DFT results

Within r2SCANh, LiMg2AlSe4 (space group Pmn21, no. 31) is found to have a net magnetic moment of 0.00 μB/formula unit. RbLiAl2Se4 (space group Cc, no. 9) was studied in HSEsol, where its net magnetic moment equals 0.00 μB/formula unit. W3O5 (space group Pnma) was studied in r²SCAN, where its net magnetic moment equals 0.00 μB/formula unit. Rb8H3O (space group R-3m, no. 166) was studied in r2SCAN+rVV10, where its net magnetic moment equals 0.00 μB/formula unit. Within r²SCAN, Cs2Fe3ZrF12 (space group C2/m, no. 12) (remark: another spin order may be lower) is found to have a net magnetic moment of 4.00 μB/formula unit. Within r2SCAN+rVV10, In6HfS8 (space group Fm-3m) is found to have a net magnetic moment of 0.00 μB/formula unit. BaNiGe2 (space group Cmcm, no. 63) was studied in r²SCAN, where its net magnetic moment equals 0.00 μB/formula unit. YCoRuSi2 (space group I-4m2, no. 119) was studied in r²SCAN, where its net magnetic moment equals 0.00 μB/formula unit. Within r2SCAN+rVV10, BrF2 (space group P1, no. 1) is found to have a net magnetic moment of 0.00 μB/formula unit. Within r²SCAN, Mn3Zn11 (space group Immm, no. 71) (remark: the magnetic order is undecided) is found to have a net magnetic moment of 0.00 μB/formula unit. post-perovskite NaIrO3 was studied in r2SCAN+rVV10 (remark: the magnetic order is undecided), where its net magnetic moment equals 0.1 μB/formula unit. Within r2SCAN+rVV10, NiBBi (space group P4/nmm, no. 129) is found to have a net magnetic moment of 0.00 μB/formula unit. ZnHfF6 (space group R-3) was studied in r2SCAN+rVV10, where its net magnetic moment equals 0.00 μB/formula unit. Li2CaAu4 (space group I4/mmm) was studied in r²SCAN, where its net magnetic moment equals 0.00 μB/formula unit. Within r²SCAN, Na2Ti2As2O (space group I4/mmm, no. 139) is found to have a net magnetic moment of 0.00 μB/formula unit. Within r2SCAN+rVV10, Na3AuTe2 (space group R-3c, no. 167) is found to have a net magnetic moment of 0.00 μB/formula unit.